Simulation summary

Calculations on orthorhombic KIn3Br4 [Cmmm, orthorhombic] with DFT-PBEsol yield a conventional cell volume (16 atoms) of 553.2 Å³. Calculations on orthorhombic Cs2Cd3Te4 [Ibam, orthorhombic] with DFT-r2SCAN yield a conventional cell volume (Z = 4) of 1419 Å³. With DFT-r2SCAN, we obtain for tetragonal CaPt2Au4 [I4/mmm, tetragonal] a conventional cell volume (Z = 2) of 259.7 Å³ and a volume per atom of 18.55 Å³. With DFT-PBEsol, we obtain for rhombohedral Zr4O [R-3, rhombohedral] a conventional cell volume (hexagonal axes) of 832.0 Å³ and a number of formula units Z of 9.